Computed values

MEAM (force field) gives V3Co7 (space group C2/m) a shear modulus (Hill average) of 59.57 GPa, a Young's modulus (Hill average) of 161.2 GPa, a Poisson's ratio (Hill average) of 0.353, a longitudinal speed of sound in a polycrystal of 5.613 km/s, a transverse speed of sound in a polycrystal of 2.675 km/s and an elastic Debye temperature of 399.4 K.